r2SCAN+rVV10 predicts that ZrSb (space group P6₃/mmc) has an energy above hull of 33 meV/atom, a cohesive energy of 5.19 eV/atom, a states at Fermi level of 0.65 per eV per atom, an unenhanced Sommerfeld coefficient of 3.08 mJ/(mol K²), a density of 7.00 g/cm³ and a formation energy with spin-orbit coupling of -0.806 eV/atom.